Simulation summary

Rh2FeSn in Fm-3m was studied in DFT (r2SCAN), where its unit cell volume (Z = 4) equals 240.2 Å³.